First-principles data

AlTl2RbF6 (Fm-3m) by DFT (r2SCAN) -> unit cell volume (40 atoms) 694.0 Å³